First-principles data

MgZnSeS (P3m1, trigonal) by DD-RSH-CAM with spin-orbit coupling -> calculated bandgap energy 3.76 eV
Sr₂Cu₂ZnO₂S₂ (I4/mmm, tetragonal) by SevenNet-0 (machine-learned potential) -> formation enthalpy -1.46 eV/atom
Ba2SnBr (C2/m), 119Sn Mössbauer spectrum by r2SCAN+rVV10 -> Sn Mössbauer shift δ (w.r.t. CaSnO₃ or SnO₂) 2.02 mm/s, ΔEQ(Sn) -1.77 mm/s, electric field gradient Vzz at Sn 20.5 ×10²¹ V/m², electric field gradient asymmetry η at the tin nucleus 0.51
LuBiO3 (Pnma), holes by r2SCAN + SOC -> thermopower S with 1e+18 carriers/cm³ at room temperature 566 uV/K, thermopower S with 1e+19 carriers/cm³ at room temperature 369 uV/K, thermopower S with 1e+20 carriers/cm³ at room temperature 186 uV/K, thermopower S with 1e+21 carriers/cm³ at room temperature 74 uV/K